Calculated properties

At the DFT (PBEsol) level, β-Li3Sb shows a minimum optical phonon frequency ω_min at the Γ point (imaginary modes negative) of 179.6 cm-1, an average electronic part of the relative permittivity of 10.04, a static refractive index n(0) averaged over directions of 3.169 and a double refraction (n_e − n_o) of 0.000.

According to DFT (PBE), tetragonal TiSiO4 (I-4m2) has a minimum optical phonon frequency ω_min at the Γ point (imaginary modes negative) of -29.35 cm-1.

At the r2SCAN meta-GGA level, L11 CuPt shows a minimum optical phonon frequency ω_min at the Γ point (imaginary modes negative) of 111.8 cm-1.

At the SevenNet-0 (machine-learned potential) level, anti-NiAs-type NbN (+2% (0001) biaxial strain, out-of-plane dimension fixed) shows a minimum optical phonon frequency ω_min at the Γ point (imaginary modes negative) of 85.66 cm-1.

According to MACE-MPA-0 (machine-learned potential), tetragonal InB2N2P (I-4m2) (remark: doubtful: it relaxed to a cell whose proportions differ from the given one's by over 8%) has a minimum optical phonon frequency ω_min at the Γ point (imaginary modes negative) of 124.8 cm-1.

At the DFT-LDA level, L12 In3Y (+1% equibiaxial strain in (001)) shows a minimum optical phonon frequency ω_min at the Γ point (imaginary modes negative) of 91.14 cm-1.

Experiment gives unstrained ZnO (P63mc) a thermal conductivity of 54 W/(m K) (single crystal, along c, 300 K). Experiment gives unstrained ZnO (wurtzite, P63mc) a thermal conductivity of 0.54 W/(cm K) (300 K) and a thermal conductivity of 60 W/(m K) (in the basal plane). At the DFT (PBEsol) level, wurtzite ZnO (P63mc) (+1.6% equibiaxial strain in (0001)) shows a minimum optical phonon frequency ω_min at the Γ point (imaginary modes negative) of 92.94 cm-1, an isotropic average of the lattice thermal conductivity tensor at 300 K of 46.12 W m-1 K-1, a κ_L (⊥ c, 300 K) of 45.44 W m-1 K-1, a lattice contribution to the c-axis thermal conductivity at 300 K of 47.48 W m-1 K-1 and a direction-averaged lattice contribution to the thermal conductivity at 300 K with every element isotopically pure of 50.55 W m-1 K-1.

According to r2SCAN meta-GGA, tetragonal ordered Ta0.5Nb0.5 (P4/nmm) has a minimum optical phonon frequency ω_min at the Γ point (imaginary modes negative) of 103.2 cm-1.